Crystal & Space group & Method & Remark & Formation energy [eV atom⁻¹] & experiment \\
\hline
LaCuZn & P-6m2 & DFT-r2SCAN & - & -0.28 & - \\
CaHfCd2Sn4 & P4/mmm & DFT-PBEsol & - & -0.28 & - \\
tetragonal MgTa3Ru2Pt2 & P4/nmm & DFT-PBE & - & -0.40 & - \\
tetragonal ThSiTe & I4/mmm & DFT-r2SCAN & - & -1.01 & - \\
MnFe2S4 & C2 & DFT-r2SCAN & - & -0.62 & - \\
triclinic MgF2·5H2O & P-1 & r2SCAN+D3 & - & -1.49 & - \\
PbCo(TeO3)2 & P21/c & r2SCAN+U & - & -1.21 & - \\
RaSr2Ca & P4/mmm & DFT-r2SCAN & - & 0.05 & - \\
tetragonal NaLaYb2O4 & I4/mmm & r2SCAN+rVV10 & - & -3.05 & - \\
Li3OCl & Pm-3m & DFT-r2SCAN & - & -1.99 & - \\
K2MgMn4Sn3 & I4/mmm & DFT-PBE & - & 0.09 & - \\
1T-NbSe2 & - & r2SCAN+rVV10 & - & -0.96 & - \\
orthorhombic AcBO3 & Pnma & DFT-r2SCAN & - & -3.37 & - \\
tetragonal TaGeSi & P4/nmm & DFT-PBE & doubtful: it includes the strain energy of another functional's geometry & -0.27 & - \\
hexagonal LaRu3B2 & P6/mmm & DFT-r2SCAN & - & -0.44 & - \\
AgSbSe2 & Fd-3m & r2SCAN+rVV10 & - & -0.22 & AgSbSe2 (Fm-3m): formation enthalpy = -91 kJ/mol (298 K, EMF) \\
RbF·H2O & Cmce & r2SCAN+rVV10 & - & -1.81 & - \\
hexagonal ZnZrN2 & P63/mmc & DFT-r2SCAN & - & -1.02 & - \\
orthorhombic Ti3O & Immm & DFT-PBEsol & - & -1.42 & - \\
cubic Ti2NbAl & Fm-3m & DFT-r2SCAN & - & -0.25 & - \\
Zr2PTe2 & R-3m & DFT-r2SCAN & - & -1.28 & - \\
Hf2ZrCN2 & I4mm & SevenNet-0 (machine-learned potential) & - & -1.54 & - \\
orthorhombic LiSrWN3 & Pna21 & DFT-r2SCAN & - & -0.99 & - \\
Nb2MoAu2 & I4/mmm & DFT-r2SCAN & - & -0.18 & - \\
orthorhombic K2S3 & Cmc21 & DFT-r2SCAN & - & -0.95 & formation enthalpy = -474 kJ/mol (orthorhombic) \\
tetragonal BeTiF4 & I41/a & r2SCAN+U & - & -3.36 & - \\
orthorhombic TlTiOF3 & Pmm2 & DFT-r2SCAN & - & -3.02 & - \\
rhombohedral Cs2Co2O5 & R-3m & DFT-HSE06 & - & -1.14 & - \\
rhombohedral Ca2TeCl2 & R-3m & r2SCAN+rVV10 & - & -2.40 & - \\
trigonal Cs2S & P-3m1 & r2SCAN+rVV10 & - & -1.15 & Cs2S (Pnma): formation enthalpy = -359.8 kJ/mol (single crystal, 298 K) \\
tetragonal TiCuCoAl & P4mm & DFT-PBEsol & - & -0.37 & - \\
ThSnS & P4/nmm & DFT-r2SCAN & - & -1.51 & - \\